formula	symmetry	system	functional	result
ZnGa2GeN4	Pmn21	-	r²SCAN+rVV10	net moment 0.00 μB/atom
Mn8Ni9Al18Sb	No. 12	(111) facet	r2SCAN	surface energy 1.45 J/m2